* chernovite-(Y) (YAsO₄): GGA-PBEsol volume of the unit cell (24 atoms) 316.2 Å³, volume per atom 13.17 Å³
* Nb₆Cr₅Fe (No. 71): r2SCAN meta-GGA volume of the unit cell 354.2 Å³, number of formula units Z 2
* Heusler Co₂MnSb (No. 225): r2SCAN meta-GGA volume of the unit cell (16 atoms) 213.1 Å³, volume per atom 13.32 Å³
* L12 Pt3Zn (Pm-3m): r2SCAN meta-GGA volume of the unit cell 59.11 Å³, number of formula units Z 1